DFT results

compound	space group	functional	result
monoclinic AlGa5NP2As3	Cm	GFN1-xTB (tight binding)	conventional cell volume 505.1 Å³; number of atoms in the cell 24
monoclinic MgGa2Se3Te	C2	PET-OMat-S (machine-learned potential)	conventional cell volume (Z = 4) 787.4 Å³
monoclinic ScHOSe	P21/m	SevenNet-0 (machine-learned potential)	conventional cell volume (8 atoms) 116.8 Å³
Zn3PAs	P-6m2	PBE+D3	conventional cell volume (5 atoms) 99.92 Å³
CaMoO4	I41/amd	GGA-PBEsol	conventional cell volume (24 atoms) 354.4 Å³; volume per atom 14.77 Å³
hexagonal Ta3CAs2	P63/mmc	GGA-PBEsol	conventional cell volume 179.2 Å³; number of formula units Z 2
B2 HfRu	-	PBE+SOC	conventional cell volume 34.03 Å³; number of formula units Z 1
orthorhombic SrBaCaNSb	Pmmm	PET-OMat-S (machine-learned potential)	conventional cell volume (5 atoms) 144.6 Å³
AlBN2	P3m1	GGA-PBE	conventional cell volume 33.47 Å³; number of formula units Z 1
rhombohedral Zr2Mo3Al	R-3m	r2SCAN meta-GGA	conventional cell volume (hexagonal axes) 322.6 Å³; number of formula units Z 3; volume per atom 17.92 Å³
V6RhNi	Pm-3	HSE12	conventional cell volume 101.3 Å³; number of atoms in the cell 8; volume per atom 12.66 Å³
trigonal YbZn2Sb2	P-3m1	GGA-PBEsol	conventional cell volume 121.5 Å³; number of formula units Z 1
rhombohedral MgV2B6	R-3m	r2SCAN meta-GGA	conventional cell volume (hexagonal axes, Z = 3) 219.5 Å³
trigonal Mn4Ta2O9	P-3c1	r2SCAN+U	conventional cell volume (30 atoms) 352.2 Å³; volume per atom 11.74 Å³
zinc blende aluminum nitride	-	DFT-LDA	conventional cell volume 82.22 Å³; number of atoms in the cell 8; volume per atom 10.28 Å³
Ba3ZrHf2O9	Cmmm	MACE-MPA-0 (machine-learned potential)	conventional cell volume (Z = 2) 451.6 Å³; volume per atom 15.05 Å³
WCoB2	Pnma	r2SCAN meta-GGA	conventional cell volume 144.0 Å³; number of formula units Z 4
Pt2InGa3	Pn-3m	N12	conventional cell volume 221.7 Å³; number of atoms in the cell 12
K2CrO3	C2/c	r2SCAN+U	conventional cell volume 367.9 Å³; number of atoms in the cell 24
cubic Mn6InGaC2	Fm-3m	HSE06 hybrid DFT	conventional cell volume 589.7 Å³; number of atoms in the cell 40
monoclinic Ag2VF7	C2/c	r2SCAN meta-GGA	conventional cell volume (40 atoms) 557.2 Å³; volume per atom 13.93 Å³
trigonal BaPtSO6	P312	r2SCAN meta-GGA	conventional cell volume 121.5 Å³; number of atoms in the cell 9
monoclinic Mg2Ge2SeS2Te3	Cm	r2SCAN meta-GGA	conventional cell volume 544.4 Å³; number of formula units Z 2
tetragonal Cu4TeS3	I-42m	r2SCAN+rVV10	conventional cell volume 298.2 Å³; number of formula units Z 2; volume per atom 18.64 Å³
rhombohedral BaPtCuZn	R3m	GGA-PBEsol	conventional cell volume (hexagonal axes) 267.8 Å³; number of formula units Z 3
tetragonal MnFe4Co2Pd	I4/mmm	MACE-MPA-0 (machine-learned potential)	conventional cell volume 196.7 Å³; number of atoms in the cell 16; volume per atom 12.29 Å³
orthorhombic Gd2CoSn6	Cmmm	r2SCAN meta-GGA	conventional cell volume (Z = 2) 440.5 Å³
YScRh2Te2	P-4m2	SCAN+rVV10	conventional cell volume (6 atoms) 127.7 Å³
monoclinic GaAlAs2	P2/m	GFN1-xTB (tight binding)	conventional cell volume (8 atoms) 195.4 Å³
orthorhombic KAlSTe	Pmm2	GGA-PBEsol	conventional cell volume 126.2 Å³; number of atoms in the cell 4
tetragonal AgHg2GaSe4	I-4	r2SCAN+rVV10	conventional cell volume (16 atoms) 426.7 Å³
monoclinic Li6Mn5Fe(BO3)6	Pm	r2SCAN+U	conventional cell volume (Z = 1) 360.4 Å³; volume per atom 10.01 Å³